Calculated properties

Compound	Symmetry	Theory	States at the Fermi level [per eV per atom]
Pd₄Cu₃Al	I4/mmm	r²SCAN	0.24
CaLa2Co4Ga2	C2/m	r²SCAN	0.44
CaIrBO₅	P1̄	r²SCAN	0.19
half-Heusler ErAuPb	-	r²SCAN	0.038
Y₈PtS₃	P6₃mc	r2SCAN+rVV10	0.61
Rh₂GeP	Pmc2₁	r²SCAN	0.15
PdVS2	R-3m	r²SCAN	0.39
Cs3Ce2SnS6	C2/m	r2SCAN+rVV10	0.90
ScMgGa	P6₃/mmc	r²SCAN	0.60
Sc₃ZrRh₄	R3̄m	r²SCAN	0.66
La3RuC4	C2/m	r²SCAN	0.43
LaFeGa₄	Pmma	r²SCAN	0.39